We ran r²SCAN+rVV10 on SnCsBr3 (space group No. 167) and found that its unit-cell volume (hexagonal axes, Z = 6) is 1144 Å³.
When CsNd2CuSe4 (space group Cmcm) is calculated with r²SCAN+rVV10, the unit-cell volume is 917.4 Å³ and the number of atoms in the cell is 32.
We ran HSE on CuBi2YO4Cl2 (space group No. 119) and found that its unit-cell volume (Z = 2) is 346.8 Å³.
We ran r²SCAN on CuSi2 (space group No. 147) and found that its unit-cell volume is 962.2 Å³, its number of atoms in the cell is 57 and its volume per atom is 16.88 Å³.
We ran r²SCAN on CaNaRb2F6 (space group No. 225) and found that its unit-cell volume is 693.0 Å³ and its number of formula units Z is 4.
We ran rVV10 on GeO (space group No. 129) and found that its unit-cell volume (Z = 2) is 60.17 Å³.
We ran r²SCAN+rVV10 on TaCu2RbSe4 (space group No. 40) and found that its unit-cell volume (Z = 4) is 831.7 Å³.
We ran r²SCAN+rVV10 on GaCuTeSe (space group No. 9) and found that its unit-cell volume is 385.8 Å³, its number of formula units Z is 4 and its volume per atom is 24.11 Å³.
When NiTiSb (space group No. 216) is calculated with GGA-PBEsol, the unit-cell volume is 202.5 Å³, the number of formula units Z is 4 and the volume per atom is 16.88 Å³.
When Mn2FeSi12 (space group P-1) is calculated with GGA-PBE, the unit-cell volume (Z = 2) is 435.9 Å³.
We ran r²SCAN+U on ScFeF6 (space group No. 148) and found that its unit-cell volume (hexagonal axes) is 336.5 Å³ and its number of atoms in the cell is 24.
When fcc Sb is calculated with GGA-PBEsol, the unit-cell volume is 104.8 Å³ and the number of atoms in the cell is 4.
We ran r²SCAN on ReGe2 (space group No. 12) and found that its unit-cell volume is 193.2 Å³ and its number of atoms in the cell is 12.
When RuBaP (space group No. 129) is calculated with mBEEF, the unit-cell volume is 164.0 Å³ and the number of formula units Z is 2.
When Sn2Ge3Se4Te (space group I4mm) is calculated with PET-MAD-S 1.6 (machine-learned potential), the unit-cell volume is 516.6 Å³ and the number of formula units Z is 2.
When AcKSe2 (space group R-3m) is calculated with PET-OMat-S (machine-learned potential), the unit-cell volume (hexagonal axes) is 422.5 Å³ and the number of atoms in the cell is 12.
We ran PBEsol+D3(BJ) on Rb2SeCl4IBr (space group I4mm) and found that its unit-cell volume is 509.0 Å³ and its number of formula units Z is 2.
When IrV2B2 (space group No. 58) is calculated with r²SCAN, the unit-cell volume (20 atoms) is 202.4 Å³ and the volume per atom is 10.12 Å³.
When Ti3O2F (space group No. 123) is calculated with r²SCAN, the unit-cell volume is 70.20 Å³ and the number of formula units Z is 1.
We ran optB86b-vdW on SnI2Cl6 (space group No. 87) and found that its unit-cell volume is 577.1 Å³, its number of atoms in the cell is 18 and its volume per atom is 32.06 Å³.
We ran EAM (force field) on PtCo2Fe (space group No. 10) and found that its unit-cell volume (Z = 1) is 47.42 Å³.
We ran r²SCAN on NiSeS (space group No. 198) and found that its unit-cell volume (12 atoms) is 191.5 Å³.
When ZrO2 (space group No. 137) is calculated with rigid-ion Morse (force field) (remark: doubtful), the unit-cell volume (Z = 2) is 66.04 Å³.
When W4Al (space group No. 87) is calculated with r²SCAN+SOC, the unit-cell volume (Z = 2) is 156.5 Å³.